First-principles data

PET-OMat-S (machine-learned potential) gives Sc3In3Sb2Se4 in P-1 a unit cell volume of 320.7 Å³ and a number of atoms in the cell of 12.

GFN1-xTB (tight binding) predicts that SiSn in Pm-3m has a unit cell volume of 34.41 Å³ and a number of formula units Z of 1.

r2SCAN predicts that BaCaSiBi in Pmmm has a unit cell volume of 125.1 Å³ and a number of formula units Z of 1.

r2SCAN gives Ba2ZnO2BrCl in Cm a unit cell volume (14 atoms) of 338.9 Å³.

LDA predicts that Ag5CuSn6 in P-3m1 has a unit cell volume (12 atoms) of 251.1 Å³ and a volume per atom of 20.92 Å³.

PET-OMat-S (machine-learned potential) gives YIr3B2 in P6/mmm a unit cell volume of 81.35 Å³ and a number of formula units Z of 1.

r²SCAN+rVV10 gives Cs4ZrTe4 in P42/nmc a unit cell volume (Z = 2) of 914.9 Å³.

r2SCAN predicts that Ba3SrNb2O9 in P-3m1 has a unit cell volume (15 atoms) of 234.9 Å³ and a volume per atom of 15.66 Å³.

r2SCAN predicts that CsSnPO4 in P-3 has a unit cell volume (14 atoms) of 262.1 Å³ and a volume per atom of 18.72 Å³.

PET-MAD-S 1.6 (machine-learned potential) gives Ga3AlP3As in Pmm2 a unit cell volume of 167.2 Å³, a number of formula units Z of 1 and a volume per atom of 20.90 Å³.

PBEsol gives Mg4ZnO5 in R-3m a unit cell volume (hexagonal axes) of 282.8 Å³ and a number of formula units Z of 3.

r2SCAN predicts that Sr2Pt3Ga5 in Ibam has a unit cell volume (Z = 4) of 786.0 Å³ and a volume per atom of 19.65 Å³.

r²SCAN+rVV10 predicts that Cu2ZnGeTe2S2 in C2 has a unit cell volume (16 atoms) of 355.4 Å³.

SevenNet-0 (machine-learned potential) gives cinnabar mercury telluride a unit cell volume of 199.0 Å³ and a number of formula units Z of 3.

HSE06 gives Zr3In2Ga in P4/mmm a unit cell volume (6 atoms) of 124.5 Å³.

r²SCAN+rVV10 gives KCaAsI6 in P312 a unit cell volume (9 atoms) of 378.6 Å³.

PBEsol gives CaAl2Si2-type BaMg2As2 a unit cell volume of 132.4 Å³, a number of formula units Z of 1 and a volume per atom of 26.48 Å³.

r2SCAN gives Ti2FeSi2 in C2/m a unit cell volume of 279.2 Å³, a number of formula units Z of 4 and a volume per atom of 13.96 Å³.

CHGNet 0.3.0 (machine-learned potential) predicts that Co2Pd in P-62m has a unit cell volume of 75.90 Å³ and a number of formula units Z of 2.

r²SCAN+rVV10 gives Ti2CoPd in P4/mmm a unit cell volume (4 atoms) of 56.98 Å³ and a volume per atom of 14.24 Å³.

r2SCAN predicts that Tl2Ag2F7 in Cmmm has a unit cell volume of 335.3 Å³ and a number of formula units Z of 2.

r2SCAN gives TiAuGa2 in Cmcm a unit cell volume of 260.8 Å³ and a number of formula units Z of 4.

r²SCAN+rVV10 predicts that HfTi4Se10 in P-3m1 has a unit cell volume of 340.5 Å³ and a number of formula units Z of 1.

PBE gives rock-salt silver chloride in Fm-3m a unit cell volume (8 atoms) of 177.6 Å³.